Simulation summary

[r²SCAN] NaCu2O2 (Pnma), calculated at 300 K: median speed of the phonons responsible for heat conduction along the hardest heat-flow direction = 1.5 km/s, median relaxation time τ of the heat carriers in the most thermally resistive direction = 26 ps